Formula  Space group  Theory  Remark  Total magnetic moment [μB per formula unit]
CoMnMoO$_{6}$  P$\bar{4}$2$_{1}$m, #113  r²SCAN+rVV10  -  0.00
Ni$_{5}$O$_{6}$  P4/mmm, #123  r²SCAN+U  -  0.00
corundum-type V$_{2}$O$_{3}$  R$\bar{3}$c, #167  r2SCAN meta-GGA  the magnetic order is undecided  0.00
Cu$_{7}$Al  Fm$\bar{3}$m, #225  r2SCAN meta-GGA  -  0.00
Mn$_{4}$AsCl$_{5}$  P31m, #157  r²SCAN+U  -  0.00
LiLuF4  I41/a  r2SCAN meta-GGA  -  0.00
TaOCl$_{2}$  Pmmn, #59  r²SCAN+rVV10  -  0.00
Li$_{5}$IrSn$_{2}$  P$\bar{4}$m2, #115  r2SCAN meta-GGA  -  0.00